Simulation summary

According to vdW-DF2, tetragonal LaAgOSe (P4/nmm, #129) has a computed min. direct gap of 1.052 eV.
At the r2SCAN+rVV10 level, the zinc-blende ZnPo(100) surface shows a surface energy γ of 0.43 J/m^2.
According to r2SCAN+rVV10, rhombohedral arsenic telluride has a mass density of 6.22 g/cc, an energy relative to competing phases of 15 meV per atom and an E_coh of 2.70 eV/atom. In the lab, As2Te3 (C2/m) shows a cohesive energy of 2.64 eV per atom (heats of formation). In the lab, As2Te3 (monoclinic, C2/m) shows a density of 6.25 g/cm³.
At the HSE06 + SOC level, mobile electrons in orthorhombic Y₃GaS₆ (Cmc2₁, #36) shows a maximum PF/τ at 300 K of 15 ×10¹⁰ W/(m K² s), a maximum PF/τ at 600 K of 32 ×10¹⁰ W/(m K² s) and a maximum PF/τ at 900 K of 40 ×10¹⁰ W/(m K² s).